Simulation summary

FeB (space group Cmcm), under biaxial strain of +2.4% in the (001) plane | PBEsol+DMFT | electronic specific-heat coefficient γ: 28.76 mJ/(mol K²); vs measured: unstrained FeB (Pnma): Sommerfeld coefficient = 10.33 mJ/(mol K²)
MgZrIrCo (space group P4_2/mmc) | PBEsol+DMFT | electronic specific-heat coefficient γ: 2.524 mJ/(mol K²)